First-principles data

corundum-type Mg4Ta2O9 (P-3c1)
functional: r2SCAN meta-GGA
hole polaron coupling constant α: 4.9
Frohlich parameter (electron): 2.9

beta-Ga2Se3
functional: r2SCAN meta-GGA
hole polaron coupling constant α: 0.93
Frohlich parameter (electron): 0.49